With r²SCAN+U, we obtain for CrVO3 (#148) (600 K) a 3rd-order/2nd-order force ratio in percent for thermal displacements with classical statistics of 20, a percent 4-phonon contribution to τ⁻¹ of heat-carrying phonons of 4 and a wave-like tunneling share of κL in percent of 4. Calculations on BaAg4Sb3 (#123) with r²SCAN+rVV10 yield a Sb 5p electron count per atom (filled states) of 4.1 and a centroid of the occupied Sb 5p PDOS (EF = 0) of -3.10 eV.